Computed values

* tetragonal Ba$_2$MnZn$_2$As$_2$O$_2$ in #139: r2SCAN+rVV10 (remark: other calculations of this phase find no net moment) net magnetic moment 4.86 μB/formula unit
* tetragonal MnSb$_2$O$_6$ in #136: r2SCANh magnetic moment 0.00 μB/formula unit
* cubic PaSc$_3$Ir$_4$Sb$_4$ in #215: DFT (r2SCAN) magnetic moment per formula unit 0.00 μB
* monoclinic KHgScSe$_3$ in #11: r2SCAN+rVV10 total magnetic moment per formula unit 0.00 μB
* tetragonal CaEuSi$_2$P$_4$ in #82: r2SCAN+rVV10 magnetic moment 7.00 μB per formula unit
* tetragonal TaVPd$_2$ in #99: rMS-RPBEl (remark: another spin order may be lower) total magnetic moment per formula unit 0.52 μ_B
* monoclinic MgMn$_7$Cr$_4$O$_{16}$ in #5: DFT (r2SCAN) (remark: another spin order may be lower) total spin moment 5.01 μB per formula unit
* C14 Laves phase NbFe$_2$: revTPSS magnetic moment per formula unit 1.04 μB